DFT results

At the the RPA on a second structure type (on r2SCAN's orbitals) level, rock-salt MgSe in #225 (type: zinc blende) shows a random phase approximation (RPA) relative energy of the sphalerite-type structure of 10 meV atom⁻¹ and an absolute RPA energy difference from the zinc-blende structure of 10 meV atom⁻¹.